{"formula": "HfNi₂Cu", "sg": "No. 123", "xc": "r2SCAN", "cell volume (4 atoms) [Å³]": 53.20}
{"formula": "Sn2SiGeO8", "sg": "Pm", "xc": "MACE-MPA-0 (machine-learned potential)", "cell volume (12 atoms) [Å³]": 128.2}
{"formula": "Ta₁₁Cr", "sg": "No. 65", "xc": "N12", "cell volume (Z = 2) [Å³]": 412.2, "volume per atom [Å³]": 17.17}
{"formula": "Ca2CdCuO4", "sg": "Cmmm", "xc": "PBEsol", "cell volume (16 atoms) [Å³]": 203.7}